First-principles data

Calculations on holes in SrZrV2O8 (P-3m1) with r²SCAN + SOC yield a Seebeck coefficient (1e+18 cm⁻³ doping, 900 K) of 801 μV/K, a Seebeck coefficient (1e+19 cm⁻³ doping, 900 K) of 603 μV/K, a Seebeck coefficient (1e+20 cm⁻³ doping, 900 K) of 406 μV/K and a Seebeck coefficient (1e+21 cm⁻³ doping, 900 K) of 222 μV/K. With r²SCAN + SOC, we obtain for holes in BaF4 (No. 11) a Seebeck coefficient (1e+18 cm⁻³ doping, 900 K) of 865 μV/K, a Seebeck coefficient (1e+19 cm⁻³ doping, 900 K) of 666 μV/K, a Seebeck coefficient (1e+20 cm⁻³ doping, 900 K) of 468 μV/K and a Seebeck coefficient (1e+21 cm⁻³ doping, 900 K) of 269 μV/K. Calculations on holes in cristobalite-type phosphoryl nitride (No. 24) with HSE06 + SOC yield a Seebeck coefficient (1e+18 cm⁻³ doping, 900 K) of 745 μV/K, a Seebeck coefficient (1e+19 cm⁻³ doping, 900 K) of 547 μV/K, a Seebeck coefficient (1e+20 cm⁻³ doping, 900 K) of 351 μV/K and a Seebeck coefficient (1e+21 cm⁻³ doping, 900 K) of 172 μV/K. Calculations on electron carriers in NbO8ScSi2 (No. 119) with r²SCAN + SOC yield a Seebeck coefficient (1e+18 cm⁻³ doping, 900 K) of -814 μV/K, a Seebeck coefficient (1e+19 cm⁻³ doping, 900 K) of -615 μV/K, a Seebeck coefficient (1e+20 cm⁻³ doping, 900 K) of -417 μV/K and a Seebeck coefficient (1e+21 cm⁻³ doping, 900 K) of -218 μV/K. Calculations on holes in InGaAlSb3 (Imm2) with r²SCAN + SOC (remark: The undoped crystal's own electrons and holes change the coefficient by 10 μV/K or more up to 10¹⁸ per cm³ at 600 K and up to 10¹⁹ at 900 K, and the second set's often at heavier doping and lower temperature too. Those values, of which some even have their sign reversed, hang on the gap, and on giving electrons and holes the same relaxation time. r2SCAN usually makes a gap too narrow. HSE06 gives these bands a gap of 0.72 eV) yield a Seebeck coefficient (1e+18 cm⁻³ doping, 900 K) of -11 μV/K, a Seebeck coefficient (1e+19 cm⁻³ doping, 900 K) of 344 μV/K, a Seebeck coefficient (1e+20 cm⁻³ doping, 900 K) of 192 μV/K and a Seebeck coefficient (1e+21 cm⁻³ doping, 900 K) of 67 μV/K. Calculations on electron carriers in As4HfNi2Pd2TiZr (No. 6) with r²SCAN + SOC (remark: The undoped crystal's own electrons and holes change the coefficient by 10 μV/K or more up to 10²⁰ per cm³ at 300 K, up to 10²¹ at 600 K and up to 10²¹ at 900 K, and the second set's often at heavier doping and lower temperature too. Those values hang on the overlap, and on giving electrons and holes the same relaxation time. r2SCAN can close a real gap. HSE06 gives these bands no gap) yield a Seebeck coefficient (1e+18 cm⁻³ doping, 900 K) of -6 μV/K, a Seebeck coefficient (1e+19 cm⁻³ doping, 900 K) of -6 μV/K, a Seebeck coefficient (1e+20 cm⁻³ doping, 900 K) of -11 μV/K and a Seebeck coefficient (1e+21 cm⁻³ doping, 900 K) of -51 μV/K. Calculations on holes in C2GaTi3 MAX phase with r²SCAN + SOC (remark: The undoped crystal's own electrons and holes change the coefficient by 10 μV/K or more up to 10²¹ per cm³ at 300 K, up to 10²¹ at 600 K and up to 10²¹ at 900 K, and the second set's often at heavier doping and lower temperature too. Those values hang on the overlap, and on giving electrons and holes the same relaxation time. r2SCAN can close a real gap. HSE06 gives these bands no gap) yield a Seebeck coefficient (1e+18 cm⁻³ doping, 900 K) of 26 μV/K, a Seebeck coefficient (1e+19 cm⁻³ doping, 900 K) of 26 μV/K, a Seebeck coefficient (1e+20 cm⁻³ doping, 900 K) of 26 μV/K and a Seebeck coefficient (1e+21 cm⁻³ doping, 900 K) of 25 μV/K. Calculations on electron carriers in thorium oxide selenide (No. 129) with HSE06 + SOC yield a Seebeck coefficient (1e+18 cm⁻³ doping, 900 K) of -535 μV/K, a Seebeck coefficient (1e+19 cm⁻³ doping, 900 K) of -338 μV/K and a Seebeck coefficient (1e+20 cm⁻³ doping, 900 K) of -156 μV/K. Calculations on holes in BrMoTe4 (No. 2) with r²SCAN + SOC (remark: The undoped crystal's own electrons and holes change the coefficient by 10 μV/K or more up to 10¹⁹ per cm³ at 900 K, and the second set's often at heavier doping and lower temperature too. Those values, of which some even have their sign reversed, hang on the gap, and on giving electrons and holes the same relaxation time. r2SCAN usually makes a gap too narrow. HSE06 gives these bands a gap of 1.29 eV) yield a Seebeck coefficient (1e+18 cm⁻³ doping, 900 K) of -5 μV/K, a Seebeck coefficient (1e+19 cm⁻³ doping, 900 K) of 484 μV/K, a Seebeck coefficient (1e+20 cm⁻³ doping, 900 K) of 319 μV/K and a Seebeck coefficient (1e+21 cm⁻³ doping, 900 K) of 129 μV/K. Calculations on holes in O3SY3 (No. 148) with HSE06 + SOC yield a Seebeck coefficient (1e+18 cm⁻³ doping, 900 K) of 750 μV/K, a Seebeck coefficient (1e+19 cm⁻³ doping, 900 K) of 610 μV/K, a Seebeck coefficient (1e+20 cm⁻³ doping, 900 K) of 411 μV/K and a Seebeck coefficient (1e+21 cm⁻³ doping, 900 K) of 207 μV/K.